Computed values

Ru2Pt [P-6m2, no. 187] by LDA -> computed energy gap 0.0 eV
BeO [P63mc], P migration by the interstitial mechanism, wurtzite, charge -1 by r2SCAN -> migration energy (E_m) for three-dimensional transport 1.04 eV
SnNbSe4 [P312] by r2SCAN+rVV10 (remark: the magnetic order is undecided) -> maximum local magnetic moment 0.56 Bohr magnetons, J_s 0.07 T, Fermi-level spin polarization magnitude 28 %
Zr2NiC [Cmcm, no. 63] by r2SCAN -> 450 nm reflectance 49 %, 550 nm reflectance 52 %, 633 nm reflectance 50 %, 650 nm reflectance 50 %
C2/m Sc2Si2O7(010)/Fm-3m PbS(111) by r2SCAN+rVV10 -> interfacial work of separation 0.84 J m-2, shortest interfacial contact distance 2.33 angstrom, dipole potential step across the interface -0.15 eV
C15H18Cl2O3 [P-1, no. 2] by r2SCAN -> electronic band gap at the r2SCAN level without SOC 4.32 eV
RbIrS2 [P-3m1, no. 164] by TM -> mean atomic volume 21 A^3/atom
LaMnPoO6 [C2/c] by r2SCAN+U -> mean net atomic charge of La from Bader analysis 2.30 e, mean net atomic charge of Mn from Bader analysis 1.85 e, mean net atomic charge of Po from Bader analysis 2.99 e, mean net atomic charge of O from Bader analysis -1.19 e
BiIrO4 [P21/c, no. 14] by r2SCAN (remark: may be too low, without LO-TO splitting) -> maximum phonon frequency 676 cm-1
SrO4I2 [Ccce, no. 68] by rVV10 -> min. optical phonon freq. at Γ (imag. as negative) 33.82 cm-1
HfRh6Al5 [Cmmm, no. 65] by r2SCAN -> interband ε_2 at 0.5 eV 39, interband ε_2 at 0.75 eV 31, interband ε_2 at 1 eV 25, interband ε_2 at 1.25 eV 23, interband ε_2 at 1.5 eV 18, interband ε_2 at 2 eV 15
I-42d ZnSiAs2(110)/P-4m2 AlGaAs2(112) [zincblende (110)] junction, fit 3 by r2SCAN+rVV10 with dielectric-dependent hybrid r2SCAN band edges (remark: not checked against measurements) -> barrier height for holes going from ZnSiAs2 to AlGaAs2 0.17 eV, barrier height for electrons going from AlGaAs2 to ZnSiAs2 0.09 eV
Ba4PtP, (001) film, about 10 Å thick (on the ordered crystal's own axes), with Pd for the outermost Pt by HSE06 -> E_vac − E_F 2.3 eV
Hf4RhCu [P4/mmm, no. 123], on the lattice of Hf4RhAu by HSE06 -> computed energy gap 0.0 eV
B2 CsBr, at 300 K by r2SCAN+rVV10 -> 50% thermal conductivity accumulation frequency at 100 nm grain size 47 cm-1, 90% thermal conductivity accumulation frequency at 100 nm grain size 73 cm-1
Fe3Co4 [I4/mmm, no. 139] by r2SCAN (remark: metallic, and in good metals electrons carry most of the heat) -> PBEsol Wiedemann-Franz electronic thermal conductivity κ_el at 300 K 310 W/mK, B/G 1.66, speed of sound (longitudinal) 6.58 km/s, transverse sound velocity 3.81 km/s, average sound speed v_avg 4.22 km/s, Debye temperature 560 K, minimum lattice thermal conductivity κ_min 1.6 W/mK